Formula & Space group & Method & Maximum thickness-shear electromechanical coupling coefficient k² [%] & Highest transverse thin-film piezoelectric coefficient e$_{31}$,f [C/m²] & Energy-harvesting figure of merit FOM_max [GPa] \\
\hline
SrCoAsO$_{6}$ & P312, #149 & r2SCAN+U and HSE06 & 0.1 & 0.14 & 0.13 \\